Simulation summary

CrNi$_2$LiO$_4$ [I4/mmm]
functional: harmonic phonons (r2SCAN+U, with PBEsol+U's Born charges)
ratio of the lowest phonon gap's upper edge to its lower (1 if there is no gap) by r2SCAN+U: 1
zero-point energy by r2SCAN+U: 67.8 meV per atom
vibrational entropy at 298 K by r2SCAN+U: 129.6 J/(mol K)
harmonic heat capacity at 298 K by r2SCAN+U: 152.8 J/(mol K)